{"compound": "Al2SbBi", "space_group": "P-4m2", "system": "on the lattice of Ga2SbBi", "method": "PBEsol", "bulk modulus [GPa]": 52}
{"compound": "LaFePdSb₂", "space_group": "P2₁/m, #11", "method": "r2SCAN", "volume [Å³ per atom]": 22.3}
{"compound": "Cd₇ZnTe₈(100) slab", "space_group": "F-43m, #216", "system": "terminated by a half layer of Cd, with 4 Te beneath", "method": "r²SCAN+rVV10", "tensile surface stress averaged over directions [N/m]": 0.1}
{"compound": "Ti₃InAl₂", "space_group": "P4/mmm, #123", "method": "r²SCAN+SOC", "volume [Å³ per atom]": 17.0}